Computed values

crystal, space group, case, theory, remark, result
L12 Pt3Cu, -, -, DFT-r2SCAN, -, ratio of absorption cross-section to particle volume for a small sphere suspended in water at wavelengths of 400 to 700 nm 13 μm²/μm³; ratio of absorption cross-section to particle volume for a small sphere suspended in water at wavelengths of 700 to 1350 nm 2.2 μm²/μm³
BaBiF6, "R-3m, No. 166", -, DFT-r2SCAN, -, V_zz(Ba) 8.43 ×10²¹ V/m²; EFG asymmetry parameter η at the Ba site 0.00; Ba NQCC (absolute value) 48.1 MHz; highest Ba NQR frequency 24.1 MHz; V_zz(Bi) -15.4 ×10²¹ V/m²; EFG asymmetry parameter η at the Bi site 0.01
CmH2Cl, "P-3m1, No. 164", -, r2SCAN+rVV10, -, E_form -1.33 eV atom⁻¹
CuAuF4, "C2/m, No. 12", -, r2SCAN+D3(BJ), -, ω_max(Γ) of the simulation cell 525.5 1/cm
SrLaNi2Sb2, P-3m1, -, DFT-r2SCAN, -, V_zz(Sb) -5.69 ×10²¹ V/m²; EFG asymmetry parameter η at the Sb site 0.00; Sb NQCC (absolute value) 74.7 MHz; highest Sb NQR frequency 22.4 MHz
ordered Ba0.75Sr0.25Ag, "Pm, No. 6", -, DFT-r2SCAN, -, net magnetic moment μ 0.00 Bohr magnetons per atom
La2FeSn2, "C2/m, No. 12", -, DFT-r2SCAN, -, E_form -0.59 eV atom⁻¹
AgPt2Se3, "P-3m1, No. 164", -, PBEsol-1/2, -, difference between the minimum direct gap and the fundamental gap in PBEsol-1/2 0.13 eV
RbNa2BiCl6, "R3, No. 146", -, r2SCAN shifted to the HSE06 gap+SOC, -, index of refraction at 589 nm for light polarized perpendicular to the c-axis 1.87; refractive index along the c axis at 589 nm 1.85
V2Fe3Ge2, "R3m, No. 160", at a temperature of 600 K, DFT-r2SCAN, -, κ_ph 9.0 W/(m·K); isotope-pure lattice thermal conductivity (LTC) 9.2 W/(m·K); lattice thermal conductivity at a grain size of 100 nm 6.7 W/(m·K); lattice component of thermal diffusivity 2.8 mm²/s; isochoric heat capacity per unit volume 3.26 MJ/(m³ K); specific-heat-weighted anharmonic phonon linewidth in percent of frequency 0.81
SrAg2Au4, I4/mmm, -, DFT-r2SCAN, "metallic, and in good metals electrons carry most of the heat", K/μ 3.81; longitudinal elastic wave velocity (v_l) 3.15 km/s; shear sound velocity 1.39 km/s; mean sound speed 1.57 km/s; T_Debye 171 K; minimum lattice thermal conductivity 0.44 W/(m·K)
Ni5GeO4(BO3)2, Pmc21, -, r2SCAN+U, -, occupation n_3d per Ni atom 8.2; occupied Ni 3d band center relative to the valence band maximum -3.68 eV; occupation n_4s per Ge atom 0.7; occupied Ge 4s band center relative to the valence band maximum -10.63 eV; occupation n_4p per Ge atom 1.0; occupied Ge 4p band center relative to the valence band maximum -7.70 eV